DFT results

Ge₄Ir₅RuTa₂ in I4/mmm, No. 139, under biaxial strain of +0.8% in the (001) plane by PET-MAD-S 1.6 (machine-learned potential) -> average volume per atom 14.8 Å^3/atom
InS₃Sb in Pnma, No. 62, vacancy on the indium sublattice, under the most favorable growth conditions for the defect by r2SCAN+rVV10 with HSE06 band edges (remark: further charges may be stable) -> defect formation energy ΔHD,q (q = -3, EF = EV) 4.98 eV
AgCu₂Ir in P4mm, No. 99 by DFT (r2SCAN) -> magnetization M 0.00 Bohr magnetons per atom
CuAu (101)/fluorite-structured CaF₂ (111) interface by r2SCAN+rVV10 with HSE06 band edges -> n-type barrier height 4.29 eV
CaGe₇Rh₃ in R-3c, No. 167 by DFT (r2SCAN) -> energy width of the hyperbolic regime 0.00 eV, chroma C* 2, CIELAB lightness 77, CIELAB a* 1, color coordinate b* -1, minimum plasma frequency over polarization directions 2.15 eV
As₅BGa₄ in R3m, No. 160, boron-site aluminum, 1 in every 4 substituted by HISS -> calculated largest gap near EF 1.113 eV, calculated E_LUMO − E_HOMO 1.113 eV
GaMg₄Sr in Cmcm, No. 63 by DFT (r2SCAN) -> real permittivity ε′ at 633 nm -7.7, optical dielectric constant (imaginary part, 633 nm) 26
Mn4FeIr3 in I4/mmm by DFT (PBEsol) -> average DOS within approximately ±0.2 eV of the Fermi level 0.777 states/eV per atom, near-EF spin polarization 75.61 %, Voigt–Reuss–Hill shear modulus 99.46 GPa, modulus of elasticity (Hill average) 263.4 GPa, elastic stiffness c11 426.9 GPa, elastic stiffness c12 96.02 GPa
Cd₂HgSSe₂ in Cmc2₁, No. 36 by r2SCAN + spin-orbit coupling (remark: The undoped crystal's own electrons and holes change the coefficient by 10 μV/K or more up to 10¹⁸ per cm³ at 600 K and up to 10¹⁹ at 900 K, and the second set's often at heavier doping and lower temperature too. Those values, of which some even have their sign reversed, hang on the gap, and on giving electrons and holes the same relaxation time. r2SCAN usually makes a gap too narrow. HSE06 gives these bands a gap of 1.11 eV) -> undoped Seebeck coefficient at 600 K in the density-of-states scattering model -511 μV/K, undoped Seebeck coefficient at 900 K in the density-of-states scattering model -328 μV/K
Cu2HgSiTe2S2 in C2 by DFT (r2SCAN) (remark: signs depend on the cell's orientation) -> piezoelectric coefficient d14 2.5 pC/N, piezoelectric coefficient d16 3.8 pC/N, piezoelectric coefficient d21 3.2 pC/N, piezoelectric coefficient d22 2.1 pC/N, piezoelectric coefficient d23 -1.8 pC/N, piezoelectric coefficient d25 -4.3 pC/N
MoZnZr₆ in I4/mmm, No. 139 by DFT (r2SCAN) -> Zr 4d partial density of states at the Fermi level per eV per Zr atom 0.77, Mo 4d partial density of states at the Fermi level per eV per Mo atom 0.63, Zn 3d partial density of states at the Fermi level per eV per Zn atom 0.008
AsSbTe₃ in C2/m, No. 12 by hybrid DFT (HSE06) -> calculated minimum vertical gap between the valence and conduction bands 0.64 eV, calculated Eg (with SOC) 0.35 eV, calculated spin-orbit-corrected direct band-gap energy 0.44 eV
FLi₄O₄V in Cc, No. 9 by DFT (r2SCAN) -> magnetization M 0.00 Bohr magnetons per atom
Ti₂W₇ in P-3m1, No. 164 by MACE-MPA-0 (machine-learned potential) -> lowest optical-branch frequency at the BZ center (negative for an imaginary mode) 103.7 cm⁻¹
BaBe₂H₆ in C2/c, No. 15 by r2SCAN shifted to the HSE06 gap -> direct optical absorption onset E_onset at 1 μm⁻¹ 4.05 eV, calculated energy difference ΔE (absorption onset minus band gap) 0.47 eV, direct optical absorption onset E_onset at 10 μm⁻¹ 5.47 eV, direct optical absorption coefficient α at λ = 589 nm 0.00 per μm, ideal PCE at 0.5 μm absorber thickness (direct transitions only) 0.1 %
C₈H₁₀N₄O₄S in P-1, No. 2 by r2SCAN+rVV10 shifted to the HSE06 gap -> real part of the refractive index at 589 nm with the electric field 20° off the b axis 1.65, refractive index at 589 nm for light polarized at 32° to a 2.00, n at 589 nm along the indicatrix axis 20° from the crystallographic c axis 2.17